## BaFe2O4 (space group Cmc21)
r2SCAN+U results
total magnetic moment per formula unit: 0.00 μB

## ilmenite NiTiO3 (space group R-3)
HSE06 results
remark: other calculations of this phase find no net moment
total magnetic moment per formula unit: 2.0 μB

## TiZr2PbO8 (space group No. 3)
r²SCAN results
total magnetic moment per formula unit: 0.00 μB

## AlFeCoSe4 (space group No. 91)
r²SCAN results
total magnetic moment per formula unit: 0.00 μB

## NiAgCo (space group No. 156)
PBEsol results
remark: doubtful
total magnetic moment per formula unit: 0.00 μB

## Mo2SrO6 (space group No. 148)
r²SCAN results
total magnetic moment per formula unit: 0.00 μB

## MnTl2NaF6 (space group No. 139)
r²SCAN results
total magnetic moment per formula unit: 0.00 μB

## Nb2Hf3Ge3 (space group No. 193)
r²SCAN results
total magnetic moment per formula unit: 0.00 μB

## Mn2CoGe2 (space group Pnma)
r²SCAN results
total magnetic moment per formula unit: 7.71 μB

## Au7Fe (space group No. 225)
PBEsol results
remark: not the ground state
total magnetic moment per formula unit: 3.15 μB

## Tl6TeI4 (space group No. 128)
r²SCAN results
total magnetic moment per formula unit: 0.00 μB

## InCo3Ga2O9 (space group Cmcm)
r²SCAN results
total magnetic moment per formula unit: 0.01 μB

## EuAg4Sn (space group F-43m)
HSE06 results
remark: another spin order may be lower
total magnetic moment per formula unit: 7.00 μB

## FeLaSrO4 (space group No. 129)
r2SCAN+U results
total magnetic moment per formula unit: 0.00 μB

## RbBaSbO4 (space group Pnma)
r²SCAN results
total magnetic moment per formula unit: 0.00 μB

## dysprosium orthoferrite (space group No. 62)
BLYP results
remark: in its own antiferromagnetic order; 4f moments left out
total magnetic moment per formula unit: 0.00 μB

## Cd9Br16 (space group R-3)
r2SCAN+rVV10 results
total magnetic moment per formula unit: 0.00 μB

## Ti2Si2O7 (space group No. 12)
r2SCAN+rVV10 results
total magnetic moment per formula unit: 0.00 μB

## Mo4Ta3Ti2 (space group No. 164)
r²SCAN results
total magnetic moment per formula unit: 0.00 μB

## Al2BiNdO6 (space group No. 44)
HSE06 results
remark: 4f moments left out
total magnetic moment per formula unit: 0.00 μB

## Mn3Fe3Co2Pt2 (space group P4mm)
BEEF-vdW results
remark: doubtful: it relaxed to a cell whose proportions differ from the given one's by over 8%; another spin order may be lower
total magnetic moment per formula unit: 22.05 μB

## Sc5As2Te2 (space group Cmce)
r²SCAN results
total magnetic moment per formula unit: 0.00 μB

## Sn3Ca2O8 (space group No. 186)
r²SCAN results
total magnetic moment per formula unit: 0.00 μB

## La2GaAlO6 (space group R-3)
r²SCAN results
total magnetic moment per formula unit: 0.00 μB